{"compound": "orthorhombic Ca2MnWN4", "space_group": "Pmn21", "method": "r²SCAN", "conduction-band density-of-states effective mass [m_e]": 2.5, "N_c at 300 K [cm⁻³]": 1e+20, "energy separation to the next conduction band of the same spin [eV]": 0.00, "hole effective mass m_h* [m_e]": 9.8, "density of states effective mass of holes [m_e]": 9.1, "effective density of states at the valence band edge at 300 K [cm⁻³]": 6.9e+20}
{"compound": "orthorhombic MgB4O7 (100) surface", "space_group": "Cmcm", "system": "outermost layer O, subsurface B, from the bulk band edges", "method": "HSE06", "surface electron affinity [eV]": 2.2}
{"compound": "triclinic Ca2Cu(PO4)2", "space_group": "P-1", "method": "r²SCAN+U", "energy above the convex hull [meV/atom]": 0.0, "ρ_calc [g/cm³]": 3.29}
{"compound": "tetragonal Sr2PdAg3Zn4", "space_group": "P-4m2", "method": "r²SCAN", "zz component of the Sr electric-field-gradient tensor in its principal axis system [×10²¹ V/m²]": -0.47, "η of the EFG at Sr": 0.22, "Sr NQCC (absolute value) [MHz]": 3.45, "highest pure quadrupole resonance frequency of strontium [MHz]": 0.573, "zz component of the Pd electric-field-gradient tensor in its principal axis system [×10²¹ V/m²]": 4.73, "η of the EFG at Pd": 0.00}
{"compound": "cubic MgRh7", "space_group": "Fm-3m", "method": "r²SCAN", "shear modulus of elasticity [GPa]": 131, "elastic modulus [GPa]": 333}
{"compound": "tetragonal ZnIn2GeN4", "space_group": "I-42m", "method": "r²SCAN", "elastic stiffness constant C11 [GPa]": 214, "elastic stiffness constant C12 [GPa]": 125, "elastic stiffness constant C13 [GPa]": 132, "elastic stiffness constant C33 [GPa]": 215, "elastic stiffness constant C44 [GPa]": 104, "elastic stiffness constant C66 [GPa]": 101}
{"compound": "hexagonal Zr2BTe", "space_group": "P63/mmc", "method": "GGA-PBEsol", "ΔE_f [eV per atom]": -0.9}
{"compound": "CaLaNi2P2", "space_group": "P-3m1", "method": "r²SCAN", "plasma frequency ω_p [eV]": 3.61, "√⟨v_F²⟩ [×10⁵ m/s]": 5.26, "interconnect figure of merit ρλ [×10⁻¹⁶ Ω m²]": 21.3, "lowest Drude plasma frequency [eV]": 0.72, "largest intraband plasma frequency [eV]": 4.39, "resistivity scaling figure of merit ρλ for the best axis [×10⁻¹⁶ Ω m²]": 14.5}
{"compound": "trigonal LaMgIr2Ge2", "space_group": "P-3m1", "method": "r²SCAN", "maximum ρλ over the transport axes [×10⁻¹⁶ Ω m²]": 26.6}
{"compound": "trigonal BaRuV2O8", "space_group": "P-3", "method": "r²SCAN", "largest sphere-integrated spin magnetic moment [μB]": 1.08}
{"compound": "tetragonal NbNi4Ge2", "space_group": "P42/mnm", "method": "r²SCAN", "shortest Ni–Ge bond length [Å]": 2.33, "shortest Nb–Ge bond length [Å]": 2.78}
{"compound": "tetragonal Hf2NiPt9", "space_group": "P4/mmm", "method": "r²SCAN", "number of electrons in occupied 5d states per Hf atom": 2.9, "occupied Hf 5d band centre relative to E_F [eV]": -3.88, "number of electrons in occupied 3d states per Ni atom": 8.5, "occupied Ni 3d band centre relative to E_F [eV]": -2.72, "number of electrons in occupied 5d states per Pt atom": 8.9, "occupied Pt 5d band centre relative to E_F [eV]": -3.59}